Simulation summary

## lithium beryllium titanium oxide (Li2BeTiO4) (space group I-4)
r²SCAN results
unit cell volume (Z = 2): 155.5 Å³
volume per atom: 9.720 Å³

## PbGe2Te3 (space group Immm)
GGA-PBEsol results
unit cell volume (12 atoms): 339.0 Å³
volume per atom: 28.25 Å³

## barium calcium germanide (BaCaGe4) (space group Immm)
r²SCAN results
unit cell volume: 311.2 Å³
number of formula units Z: 2
volume per atom: 25.93 Å³

## CdSi7P2 (space group I-4m2)
r²SCAN results
unit cell volume: 413.6 Å³
number of atoms in the cell: 20
volume per atom: 20.68 Å³

## S4SiSn (space group I-4)
LDA results
unit cell volume: 276.3 Å³
number of formula units Z: 2
volume per atom: 23.03 Å³

## silver selenide (Ag2Se) (space group Pn-3m)
GGA-PBE results
unit cell volume (6 atoms): 190.2 Å³
volume per atom: 31.70 Å³

## YScZnIn intermetallic (space group P4_2/mmc)
r²SCAN results
unit cell volume: 181.5 Å³
number of atoms in the cell: 8

## mercury gallium bromide (Hg5Ga2Br8) (space group P-1)
r2SCAN+rVV10 results
unit cell volume (15 atoms): 449.5 Å³
volume per atom: 29.97 Å³